First-principles data

- KRbLi₂I₄ (No. 38): TASK (remark: doubtful) directional harmonic mean hole mass ⟨1/m_h*⟩⁻¹ 1.136 m0
- YRhGa (No. 62): DFT-r2SCAN superconducting energy gap 0.24 meV, relative spread of the superconducting gap 43 %, London length λ_L 67 nm, coherence length 220 nm, electronic specific heat coefficient γ including electron-phonon enhancement 6.5 mJ/(K² mol of formula units), density of states at the Fermi level for both spins 0.58 per eV per atom
- Cd₂Ge₃O₈ (No. 12): DFT-r2SCAN dE_g/dP 45.9 meV/GPa, calculated volume deformation potential of the band gap a_V -7.47 eV, calculated change in the smallest direct energy gap per unit volumetric strain -7.19 eV, K 163 GPa
- BeZn₅SSe₅ (No. 6): DFT (LDA) directional harmonic mean hole mass ⟨1/m_h*⟩⁻¹ 0.267 m0
- Pd6Au5In (P2/m), on the lattice of Pd6Au5Ag: DFT-PBEsol mean nearest-neighbour distance 2.791 Å, average In-site bond length (12 nearest neighbors) 2.807 Å
- Ti₅Au₂C₃ (No. 166): DFT-r2SCAN Drude plasma energy ħΩ_p 3.05 eV, RMS Fermi velocity 2.54 ×10⁵ m/s, electrical resistivity times electron MFP 15.6 ×10⁻¹⁶ Ω m², lowest free-carrier plasma energy 2.67 eV, highest plasma frequency ω_p in any direction 3.23 eV, ρλ product along the best axis 14.0 ×10⁻¹⁶ Ω m²
- fluorite-type SrCl₂ (No. 225), -2.4% uniaxial strain along [110], other dimensions held: MACE-MPA-0+D3(BJ) (machine-learned potential) minimum optical phonon frequency ω_min at the Γ point (imaginary modes negative) 137.8 cm^-1
- Mg₂ZrTi₃O₁₀ (No. 8): DFT-PBEsol (remark: doubtful) directional harmonic mean hole mass ⟨1/m_h*⟩⁻¹ 3.816 m0
- γ-Na2B4O7 (P-1): DFT-r2SCAN DOS effective mass m_d* of the conduction band 0.62 m0, conduction band effective density of states N_c at 300 K 1.2e+19 cm⁻³, energy distance from the lowest conduction band to the next 0.51 eV, effective hole mass 20 m0, hole DOS mass m_dh 11 m0, effective density of states in the valence band at 300 K 9.2e+20 cm⁻³
- HfRu₃B (No. 221): DFT-HSE06 polycrystalline Poisson's ratio ν (Hill average) 0.234, speed of sound (longitudinal, polycrystalline) 6.455 km/s, v_t (polycrystal) 3.805 km/s, Debye temperature Θ_D from the average sound velocity 526.7 K
- B19 VPt: DFT-r2SCAN N(E_F) 0.48 per eV per atom
- ZrGe₂(010) grown on Pd(110), coincidence cell 2: r2SCAN+rVV10 work of separation (WoS) 4.47 J/m2, minimum distance across the interface d_min 2.43 Å, contact potential difference V_CPD -1.20 eV
- Ti₅Ta₂FeCo₂ (No. 127): DFT-r2SCAN product of resistivity and electron mean free path along the least favourable axis 28.5 ×10⁻¹⁶ Ω m², charge-current spin polarization P_j -10 %
- LaMg₄Ag₂ (No. 65): DFT-r2SCAN principal EFG component V_zz at the La site 5.05 ×10²¹ V/m², η of the EFG at La 0.13, La NQCC (absolute value) 25.1 MHz, highest nuclear quadrupole resonance frequency of lanthanum 5.38 MHz, principal EFG component V_zz at the Ag site -3.73 ×10²¹ V/m², η of the EFG at Ag 0.11
- pyrochlore Dy₂Sn₂O₇: DFT-HSE06 (remark: 4f levels left out) calculated E_gap 4.54 eV
- half-Heusler ScPdSb, conduction electrons: HSE06+SOC Seebeck coefficient at 600 K and a carrier concentration of 1e+18 cm⁻³ -30 uV/K, Seebeck coefficient at 600 K and a carrier concentration of 1e+19 cm⁻³ -415 uV/K, Seebeck coefficient at 600 K and a carrier concentration of 1e+20 cm⁻³ -285 uV/K, Seebeck coefficient at 600 K and a carrier concentration of 1e+21 cm⁻³ -107 uV/K